Calculated properties

At the r2SCAN+rVV10 with HSE06 band edges level, interstitial Sn in 1T-SnSe2 (space group P-3m1) (remark: further charges may be stable) shows a zero-phonon transition energy for electron capture by the q = +4 defect of 0.77 eV, a reorganisation energy λ for electron capture by a centre of charge +4 of 0.09 eV, a ⟨ħω⟩ (e⁻ capture, initial q = +4) of 21 meV, a lower bound to the Huang-Rhys S factor for electron capture at a centre in charge state +4 of 4.1, a classical ΔE_b for nonradiative electron capture at charge +4 of 1.36 eV and an emission maximum assuming radiative electron capture by a center of charge +4 of 0.69 eV.

According to r2SCAN, tetragonal ScPt3Zn2 (space group P4/mmm, #123) has a color coordinate L* of 82, an a* value of 0.00, a CIELAB b* of 8 and a C*_ab of 8.

At the r2SCAN with HSE06 band edges level, Se vacancy in La2Ag2O2TeSe (space group P4mm) (in the growth that favours it most) shows a formation energy E_f of the defect with charge +2 for a Fermi level at the top of the valence band of 1.13 eV, a formation energy E_f of the defect with charge +1 for a Fermi level at the top of the valence band of 1.40 eV, a formation energy E_f of the defect with charge 0 for a Fermi level at the top of the valence band of 1.73 eV, a formation energy E_f of the defect with charge -1 for a Fermi level at the top of the valence band of 3.68 eV and a formation energy E_f of the defect with charge -2 for a Fermi level at the top of the valence band of 5.77 eV.

At the r2SCAN+rVV10 level, tetragonal Na6AuBr8 (space group I4/mmm, #139) shows a net magnetization of 0.00 μB/atom.

According to r2SCAN, orthorhombic K3Na4Hg4 (space group Immm, #71) has a principal EFG component V_zz at the Na site of 0.09 ×10²¹ V/m², a Na quadrupolar asymmetry parameter η_Q of 0.94, a Na quadrupolar coupling constant C_Q (absolute value) of 0.219 MHz and a highest nuclear quadrupole resonance frequency of sodium of 0.125 MHz.

At the r2SCAN level, tetragonal BaPdCuGa2 (space group P4/nmm, #129) shows a minimum Cu–Ga interatomic distance of 2.52 Å, a minimum Pd–Ga interatomic distance of 2.52 Å and a minimum Ba–Cu interatomic distance of 3.43 Å.

At the HSE06 level, a neutral Zr-on-Sn antisite in Zr6MnSn2 (space group P-62m) (27-atom cell, from the pure elements) (remark: doubtful: it includes the strain energy of another functional's geometry) shows a formation energy of 2.05 eV.

At the MACE-MPA-0 (machine-learned potential) level, monoclinic Mn2Pt3Ni2 (space group Cm, #8) shows an atomic volume of 14.1 Å³/atom.

At the PBEsol level, tetragonal CuIn4AlS8 (space group P-42m, #111) shows a ΔH_f of -0.63 eV per atom.

According to r2SCAN, trigonal ordered Mg0.2Zn0.8Te (space group P3m1, #156) has a modulus of rigidity of 21 GPa and a Young's modulus E of 55 GPa.

According to r2SCAN+U, rhombohedral Sc3WO6 (space group R32, #155) has a bulk modulus of 193 GPa.

According to r2SCAN, MgCo6Ge6 (space group Immm) has a spectral reflectance R(λ) at 450 nm of 43 %, a spectral reflectance R(λ) at 550 nm of 44 %, a spectral reflectance R(λ) at 633 nm of 45 % and a spectral reflectance R(λ) at 650 nm of 47 %.

According to r2SCAN, orthorhombic Y3RuPt2In2Sn (space group Amm2, #38) has a ΔH_f of -0.95 eV per atom.

At the PET-OMat-S (machine-learned potential) level, Co4PdNi (space group P3m1) shows an isotropic shear modulus μ (Hill approximation) of 82.84 GPa, an E_VRH of 215.5 GPa, a C11 of 310.4 GPa, a C12 of 132.8 GPa, a C13 of 101.7 GPa and a C33 of 329.2 GPa.

According to PBEsol, orthorhombic Ni2CuAl6 (space group Immm, #71) (remark: without LO-TO splitting) has a highest Γ-point phonon frequency of 335 cm-1.

At the PBEsol level, hexagonal FeCo4Ni (space group P6/mmm, #191) shows a net magnetization of 1.61 μB/atom.